Computed values

Within r2SCAN, ZrMoSi2C4 in P3m1 (P3m1 order with 10% unlike pairs) is found to have an energy relative to the P3m1 order with 40% unlike pairs of -102.6 meV/atom.
Within HSE06, tetragonal MnCs2ICl6 in I4/mmm is found to have a theoretical band gap of 1.51 eV.
Within r2SCAN, monoclinic Cu2Ir in C2/m is found to have a density of states within about 0.2 eV of the Fermi level of 1.119 states/eV per atom.
Within r2SCAN+U, monoclinic AlMnBaF7 in C2/c is found to have an electron mass (at 11° from the normal to the ab plane) of 0.55 m_e, an electron mass (along b) of 0.56 m_e and an electron mass (at 11° from a) of 0.58 m_e.
tetragonal AgCu3Cl4 in I-42m was studied in MACE-MPA-0+D3(BJ) (machine-learned potential) (remark: without LO-TO splitting), where its highest zone-center phonon frequency equals 238 cm⁻¹.
Within r2SCAN, orthorhombic Sn2Pd2TaSc in Pmn2_1 is found to have a quadrupole coupling size (Ta) of 397 MHz and a highest NQR line (Ta) of 81.2 MHz.
Within r2SCAN+U, Na2NiCl2F2 in C2/m is found to have a mean Bader basin volume (Na) of 9.0 Å³, a mean Bader basin volume (Ni) of 9.7 Å³, a mean Bader basin volume (Cl) of 29.9 Å³ and a mean Bader basin volume (F) of 15.1 Å³.
Within r2SCAN+rVV10, rhombohedral CuPdBa2 in R3m is found to have an electrons per atom (filled shells, Ba 5p) of 6.0, a band centre from the Fermi level (filled shells, Ba 5p) of -14.24 eV, an electrons per atom (filled shells, Pd 4d) of 9.6, a band centre from the Fermi level (filled shells, Pd 4d) of -2.97 eV, an electrons per atom (filled shells, Cu 3d) of 9.8 and a band centre from the Fermi level (filled shells, Cu 3d) of -2.79 eV.